DFT results

hafnium titanium oxide Hf2TiO6 (space group P4_2/mnm, #136), (001)-oriented surface, 4.7 Å film by HSE06+BSE => binding energy of the lowest direct exciton 1.320 eV, energy of the lowest bright exciton 2.503 eV
MgCd3S4 (space group P-43m), V on Mg's site, in the growth that favours it most by r²SCAN+rVV10 with HSE06 band edges => formation energy with Fermi level at valence band top (charge +3) -1.13 eV, formation energy with Fermi level at valence band top (charge +2) -1.18 eV, formation energy with Fermi level at valence band top (charge +1) -0.87 eV, formation energy with Fermi level at valence band top (charge 0) 1.27 eV, formation energy with Fermi level at valence band top (charge -1) 4.84 eV